First-principles data

r2SCAN run on Ag-Au-Sn compound Ag₆Au₅Sn [Immm, no. 71] finished: N(EF) with SOC = 0.27 per eV per atom